Calculated properties

MACE-MPA-0 (machine-learned potential) run on Co6PdPtSi8 in R3, #146 finished: conventional cell volume (hexagonal axes, Z = 3) = 557.7 Å³
GGA-PBEsol run on AlInSb2 in P-4m2, #115 finished: conventional cell volume = 127.3 Å³, number of formula units Z = 1, volume per atom = 31.82 Å³
r²SCAN run on CCuTi3 in Pm-3m, #221 finished: conventional cell volume (Z = 1) = 70.05 Å³, volume per atom = 14.01 Å³
r2SCAN0 run on cesium metaphosphate in Pbcm, #57 finished: conventional cell volume = 412.6 Å³, number of atoms in the cell = 20
HSE run on Li3SbSe4 in I-42m finished: conventional cell volume (16 atoms) = 405.6 Å³
LDA run on Li2ZnGeS4 in C2 finished: conventional cell volume = 307.8 Å³, number of atoms in the cell = 16
GGA-PBE run on HfN2Ti in Pmmn, #59 finished: conventional cell volume = 85.90 Å³, number of formula units Z = 2
GGA-PBE run on F7K2Mn2Rb in I4/mmm, #139 (remark: not the ground state) finished: conventional cell volume = 401.2 Å³, number of atoms in the cell = 24
MS-B86bl run on NaO4RbSe in I-4, #82 finished: conventional cell volume (Z = 2) = 330.0 Å³
BEEF-vdW run on 2H-WS2 in P63/mmc finished: conventional cell volume = 117.4 Å³, number of atoms in the cell = 6, volume per atom = 19.57 Å³
SevenNet-l3i5 (machine-learned potential) run on O5SnW in I4mm, #107 finished: conventional cell volume = 269.5 Å³, number of formula units Z = 2, volume per atom = 19.25 Å³
r2SCAN+D3(BJ) run on GaInS2 in P3m1, #156 finished: conventional cell volume = 285.6 Å³, number of atoms in the cell = 12, volume per atom = 23.80 Å³
revPBE run on Ag2HgSi in F-43m, #216 finished: conventional cell volume (16 atoms) = 312.6 Å³
r2SCAN+D3(BJ) run on C8H6O2 in P2_1/c, #14 (remark: doubtful: the cell may not be fully relaxed) finished: conventional cell volume (Z = 2) = 317.8 Å³
PET-OMat-S (machine-learned potential) run on Ni3Pd in Fm-3m, #225 finished: conventional cell volume = 193.3 Å³, number of atoms in the cell = 16, volume per atom = 12.08 Å³
r2SCAN+U run on Br6NpSn in P-31c, #163 finished: conventional cell volume = 562.9 Å³, number of atoms in the cell = 16, volume per atom = 35.18 Å³
PET-MAD-S 1.6+D3(BJ) (machine-learned potential) run on Cs6GaBAs4 in C2 finished: conventional cell volume (24 atoms) = 995.6 Å³
HISS run on Ti2HfC3 in Immm finished: conventional cell volume = 129.4 Å³, number of atoms in the cell = 12
PET-OMat-S (machine-learned potential) run on Co6Mn3SbZn2 in P-3m1, #164 finished: conventional cell volume = 144.9 Å³, number of atoms in the cell = 12
GGA-PBEsol run on antiperovskite AlCSc3 in Pm-3m, #221 finished: conventional cell volume = 89.15 Å³, number of formula units Z = 1
r2SCAN+rVV10 run on Ag8In7Se8Te8Zr in C2, #5 finished: conventional cell volume = 1951 Å³, number of formula units Z = 2
r2SCAN+U run on Ag2CuP4O12 in C2/c finished: conventional cell volume = 974.3 Å³, number of formula units Z = 4
GGA-PBEsol run on Sc3Cu2Li in P4/mmm finished: conventional cell volume = 107.6 Å³, number of formula units Z = 1
HSEsol run on Ge8OSb15Zn8 in C2, #5 finished: conventional cell volume (64 atoms) = 1695 Å³
r²SCAN run on C4Gd4Ni13 in Cmmm, #65 finished: conventional cell volume (Z = 2) = 539.3 Å³, volume per atom = 12.84 Å³
HSE run on Ag2AlAuSc4 in R-3m, #166 finished: conventional cell volume (hexagonal axes) = 477.4 Å³, number of atoms in the cell = 24
HISS run on PdZnZr4 in P4/mmm, #123 finished: conventional cell volume (Z = 1) = 121.7 Å³
GGA-PBEsol run on Ta2MoSi6 in C222 finished: conventional cell volume = 251.5 Å³, number of formula units Z = 2
PET-OMat-S (machine-learned potential) run on Ga5AlP6 in P3m1 finished: conventional cell volume (Z = 1) = 250.4 Å³
GGA-PBEsol run on NiScSn in Pnma, #62 finished: conventional cell volume (Z = 4) = 210.9 Å³
GGA-PBEsol run on FeNiPd in I4mm, #107 finished: conventional cell volume (Z = 2) = 73.34 Å³
r²SCAN run on LiNa5O7Si2 in P1, #1 finished: conventional cell volume (Z = 1) = 201.0 Å³